Computed values

When CsLiI2 (P-3m1) is calculated with MACE-MPA-0 (machine-learned potential), the unit cell volume (4 atoms) is 165.8 Å³.